First-principles data

Task: estimate the BEEF-vdW result for WNbSSe₃ (P3m1) ((0001)-plane biaxial strain: +1.6%).
Answer: electronic density of states near the Fermi level (within about 0.2 eV) 0.579 states/eV per atom, E_strain 6.213 meV per atom and mean in-plane stress (negative in compression) 2.892 GPa